Computed values

HSE predicts that IrMg$_4$Rh$_3$ (R$\bar{3}$m, no. 166) has a density of states within about 0.2 eV of the Fermi energy of 0.375 states/eV per atom.
r2SCAN+rVV10 predicts that yttrium trichloride (C2/m, no. 12) (at 300 K) has a κ$_{lat}$ (a axis) of 1.3 W/mK, a lattice contribution to the b-axis thermal conductivity of 1.2 W/mK and a κ$_L$ along c of 0.60 W/mK.
r²SCAN predicts that Co$_2$MgNb (P4/mmm, no. 123) has an absorption cross section per particle volume (C$_{abs}$/V) for a small sphere immersed in water, 400 to 700 nm of 10 μm²/μm³ and an absorption cross section per particle volume (C$_{abs}$/V) for a small sphere immersed in water, 700 to 1350 nm of 4.6 μm²/μm³.
HSE gives a (100)-oriented Pt$_7$Si$_2$Zr surface (I4/mmm, no. 139) (4.0 Å film) (remark: doubtful: it includes the strain energy of another functional's geometry) a specific surface energy of 2.06 J/m2.
OFR2 predicts that Ge$_2$PbS$_2$Se (Cmc2$_1$, no. 36) has an average electron effective mass of 0.24 m_0.
r2SCAN+rVV10 gives C13H14N4O4 (P-1) an electron effective mass at 10° from the normal to the ac plane of 3.4 m_0 and an effective mass of electrons at an angle of 10° to the crystallographic a axis of 18 m_0.
r2SCAN+rVV10 gives CoInSn$_2$Te (P4/mmm, no. 123) a D(E$_F$) with spin-orbit interaction of 0.12 per eV per atom.
r²SCAN predicts that CaO$_6$Ti$_2$Zn (C2/c, no. 15) has a F$_{vib}$ including zero-point energy at 50 K of 68 meV/atom, a F$_{vib}$ including zero-point energy at 100 K of 67 meV/atom, a F$_{vib}$ including zero-point energy at 200 K of 58 meV/atom, a F$_{vib}$ including zero-point energy at 298 K of 41 meV/atom, a F$_{vib}$ including zero-point energy at 600 K of -45 meV/atom and a F$_{vib}$ including zero-point energy at 1000 K of -214 meV/atom.